PBEsol gives SnMgLi2Se2Te2 (space group C2, No. 5) (remark: without LO-TO splitting) a top zone-centre optical mode of 363 1/cm.
PET-MAD-S 1.6 (machine-learned potential) gives Mo3Ta4 (space group I4/mmm, No. 139) (remark: without LO-TO splitting) a top zone-centre optical mode of 228 1/cm.
r2SCAN+U gives ReCr2O6 (space group P4_2/mnm, No. 136) (remark: without LO-TO splitting) a top zone-centre optical mode of 806 1/cm.
r2SCAN+rVV10 gives ScMgRbBr6 (space group P-31c, No. 163) (remark: without LO-TO splitting) a top zone-centre optical mode of 320 1/cm.